Calculated properties

Compound	Space group	Method	Result
Na3LaNd2Te6	C2/m	r²SCAN	Na rms vibrational amplitude per axis at 0 K 7.8 pm; Na rms vibrational amplitude per axis at 300 K 16.0 pm; Te rms vibrational amplitude per axis at 0 K 4.1 pm; Te rms vibrational amplitude per axis at 300 K 11.0 pm; La rms vibrational amplitude per axis at 0 K 3.9 pm; La rms vibrational amplitude per axis at 300 K 10.9 pm
RbBiO2	C2/c	r²SCAN	O rms vibrational amplitude per axis at 0 K 6.5 pm; O rms vibrational amplitude per axis at 300 K 13.1 pm; Rb rms vibrational amplitude per axis at 0 K 5.1 pm; Rb rms vibrational amplitude per axis at 300 K 13.3 pm; Bi rms vibrational amplitude per axis at 0 K 3.6 pm; Bi rms vibrational amplitude per axis at 300 K 11.5 pm
CuInTeS	Cc	r²SCAN	Te rms vibrational amplitude per axis at 0 K 3.9 pm; Te rms vibrational amplitude per axis at 300 K 10.5 pm
ordered Ga1.5Al0.5O3	P-1	r²SCAN	O rms vibrational amplitude per axis at 0 K 5.1 pm; O rms vibrational amplitude per axis at 300 K 7.0 pm; Al rms vibrational amplitude per axis at 0 K 4.3 pm; Al rms vibrational amplitude per axis at 300 K 6.1 pm; Ga rms vibrational amplitude per axis at 0 K 3.5 pm; Ga rms vibrational amplitude per axis at 300 K 6.2 pm
orthorhombic calcium zirconate	-	r²SCAN	O rms vibrational amplitude per axis at 0 K 5.8 pm; O rms vibrational amplitude per axis at 300 K 8.5 pm; Ca rms vibrational amplitude per axis at 0 K 4.9 pm; Ca rms vibrational amplitude per axis at 300 K 8.6 pm; Zr rms vibrational amplitude per axis at 0 K 3.2 pm; Zr rms vibrational amplitude per axis at 300 K 5.8 pm
Sr3Al4O9	P-1	r²SCAN	O rms vibrational amplitude per axis at 0 K 5.8 pm; O rms vibrational amplitude per axis at 300 K 9.5 pm; Al rms vibrational amplitude per axis at 0 K 4.4 pm; Al rms vibrational amplitude per axis at 300 K 7.5 pm; Sr rms vibrational amplitude per axis at 0 K 4.1 pm; Sr rms vibrational amplitude per axis at 300 K 8.8 pm
YCuOSe	P4/nmm	r²SCAN	Y rms vibrational amplitude per axis at 0 K 3.7 pm; Y rms vibrational amplitude per axis at 300 K 7.6 pm
arsenopyrite-type RuSbS	-	r²SCAN	S rms vibrational amplitude per axis at 0 K 4.3 pm; S rms vibrational amplitude per axis at 300 K 6.2 pm; Ru rms vibrational amplitude per axis at 0 K 3.0 pm; Ru rms vibrational amplitude per axis at 300 K 5.2 pm; Sb rms vibrational amplitude per axis at 0 K 3.1 pm; Sb rms vibrational amplitude per axis at 300 K 6.0 pm